First-principles data

We ran r²SCAN shifted to the HSE06 gap on Na2MgPuS4 in P2/m and found that its refractive index at 589 nm (at 40° from c) is 2.35, its refractive index at 589 nm (along b) is 2.61 and its refractive index at 589 nm (at 21° from a) is 2.70.
When the cesium bismuth chromium oxide CsBiCr<sub>2</sub>O<sub>8</sub> in C2/m, monoclinic is calculated with r²SCAN shifted to the HSE06 gap, the refractive index at 589 nm (at 44° from a) is 2.10, the refractive index at 589 nm (at 37° from c) is 2.14 and the refractive index at 589 nm (along b) is 2.23.
We ran r²SCAN+rVV10 shifted to the HSE06 gap on the thallium thulium telluride TlTmTe<sub>2</sub> in R-3m, rhombohedral and found that its refractive index at 589 nm (across c) is 3.33 and its refractive index at 589 nm (along c) is 3.44.
When C14H26Cu2N4O10 in P-1 is calculated with r²SCAN+rVV10 shifted to the HSE06 gap, the refractive index at 589 nm (at 33° from a) is 1.55, the refractive index at 589 nm (at 27° from b) is 1.68 and the refractive index at 589 nm (at 43° from c) is 1.72.